Simulation summary

1. HfIrPdIn (#216): DFT-LDA volume of the unit cell 265.4 Å³, number of atoms in the cell 16
2. cubic antiperovskite Ba₃NSb (#221): MACE-MPA-0 (machine-learned potential) cell volume 169.6 Å³, number of formula units Z 1
3. D022 titanium trialuminide (#139): r²SCAN+D4 conventional cell volume (8 atoms) 124.1 Å³
4. Mg₇InGa₅ (#44): DFT (r2SCAN) unit cell volume (26 atoms) 531.7 Å³, volume per atom 20.45 Å³